DFT results

We ran vdW-DF-cx on SnGeSe₂ [R3m] and found that its total spin moment is 0.00 μB per formula unit.
We ran PBEsol on RhThP [P6₃/mmc] and found that its total magnetization is 0.00 μB per formula unit.
When In₅AgSe₈ [P-42m] is calculated with rev-vdW-DF2, the magnetic moment per formula unit is 0.00 μB.
We ran r2SCAN on AlPO₄ [Cmcm] and found that its magnetic moment is 0.00 μB per formula unit.
When CoTi₃N [Cmcm] is calculated with r2SCAN (remark: the magnetic order is undecided), the magnetic moment is 0.00 μB per formula unit.
When Ti5Mo3 [Pmm2] is calculated with r2SCAN, the magnetic moment is 0.00 μB per formula unit.
When RhAlPr₂O₆ [R-3] is calculated with r2SCAN (remark: 4f moments left out), the magnetic moment is 0.00 μB per formula unit.
When MgTl₂Te₂ [R-3m] is calculated with rev-vdW-DF2, the magnetic moment per formula unit is 0.00 μB.